First-principles data

PtTe in R-3m by HSE06+D3(BJ) -> cell volume (hexagonal axes, Z = 6) 255.0 Å³, volume per atom 21.25 Å³
In2ScBN4 in Cm, No. 8 by DFT (PBEsol) -> cell volume 199.5 Å³, number of formula units Z 2
NaYZr2O6 in Amm2, No. 38 by DFT (PBE) -> cell volume 285.3 Å³, number of atoms in the cell 20
MoNbRuCu in P2/m, No. 10 by HSE06 hybrid DFT -> cell volume (4 atoms) 58.13 Å³